Calculated properties

Formula, Space group, Method, Remark, Result
ZrH₂S₂, C2/m, rev-vdW-DF2, -, cell volume (Z = 2) 198.8 Å³
NaBeAs, P63/mmc, LDA, -, conventional cell volume 106.6 Å³; number of formula units Z 2
Sn₃AuLi₂Sr₃, R32, r2SCAN, -, volume of the conventional unit cell (hexagonal axes) 749.2 Å³; number of formula units Z 3
GaNiLa₂C, P4/mmm, r2SCAN, -, volume of the unit cell (5 atoms) 106.8 Å³; volume per atom 21.35 Å³
Pd₃Cs₂S₄, P6₃/mmc, r2SCAN+rVV10, -, conventional cell volume 489.6 Å³; number of formula units Z 2
Zr₅Si₄, R-3m, SG4, -, volume of the conventional unit cell (hexagonal axes) 530.2 Å³; number of formula units Z 3
VTi₂Li₂N₅, C2/c, r2SCAN, -, cell volume (Z = 4) 425.6 Å³
TiBaGe₃O₉, P-6c2, r2SCAN+rVV10, -, cell volume 407.4 Å³; number of atoms in the cell 28
Cs2HgGeSe4, I-42m, r2SCAN, -, volume of the unit cell (Z = 2) 531.5 Å³
Ga₂Cd₅Se₈, I-4m2, r2SCAN+rVV10, -, volume of the conventional unit cell (Z = 2) 807.9 Å³
CsNaK2Cl4, Amm2, r2SCAN, -, unit cell volume 521.2 Å³; number of formula units Z 2
PtK₂SeS, C2/c, PET-OMat-S (machine-learned potential), -, unit cell volume 533.4 Å³; number of formula units Z 4
InB3P3Sb, R3m, SOGGA, -, "unit cell volume (hexagonal axes, Z = 3) 380.6 Å³"
W₂SiO₆, Fddd, r2SCAN, -, cell volume V 694.8 Å³; number of atoms in the cell 72
LiZnInSe3, Cm, MACE-MPA-0+D3(BJ) (machine-learned potential), -, unit cell volume 294.6 Å³; number of formula units Z 2; volume per atom 24.55 Å³
BeCd2S2Se, Imm2, PET-OMAD-S (machine-learned potential), -, unit cell volume (12 atoms) 261.5 Å³
AlInHgS₄, I-4, HSE06+D3, -, unit-cell volume 319.5 Å³; number of formula units Z 2; volume per atom 22.82 Å³
Ga₃Co₂, P-3m1, LDA, -, volume of the unit cell 64.25 Å³; number of atoms in the cell 5
PdTi₂BaAs₄, Cmcm, r2SCAN, -, unit cell volume (Z = 4) 688.0 Å³; volume per atom 21.50 Å³
Rh₃V, Pm-3m, HSE06, -, cell volume 52.82 Å³; number of formula units Z 1; volume per atom 13.21 Å³
Cu₂Ni, I4/mmm, HSE06, -, volume of the conventional unit cell (6 atoms) 68.19 Å³
LuScSi, I4/mmm, PBEsol, -, unit-cell volume (12 atoms) 252.5 Å³
Co2PtNi, Cmmm, PBEsol, -, volume of the conventional unit cell 94.15 Å³; number of formula units Z 2
VInMgCl₆, P312, r2SCAN+rVV10, -, volume of the unit cell (Z = 1) 214.0 Å³
MgSr₅, R32, PBEsol, -, "cell volume (hexagonal axes, 18 atoms) 835.0 Å³"
ZnGa₆La, P4/mmm, r2SCAN, -, cell volume V (8 atoms) 155.3 Å³
CeCo2P2, P4/nmm, r2SCAN, -, unit-cell volume (Z = 2) 142.0 Å³
In5Bi2, C2/m, r2SCAN+rVV10, -, unit cell volume (14 atoms) 408.5 Å³
Ag₂Ni₃Ca, Cmmm, PBEsol, -, conventional cell volume (12 atoms) 187.7 Å³; volume per atom 15.64 Å³
PtPd6Ag, Fm-3m, SevenNet-l3i5 (machine-learned potential), -, volume of the conventional unit cell 502.6 Å³; number of formula units Z 4
NaC₂O₂, C2/m, LDA, doubtful: it relaxed to a cell whose proportions differ from the given one's by over 8%, volume of the conventional unit cell (Z = 4) 231.7 Å³
GaIn₃Se₃S₃, P1, LDA, -, cell volume V 222.4 Å³; number of formula units Z 1; volume per atom 22.24 Å³